We ran DFT-r2SCAN on Sr3MgAl in Cmcm and found that its hyperbolic bandwidth is 0.00 eV and its average interband dielectric loss factor ε″ over the 800–2500 nm band is 32.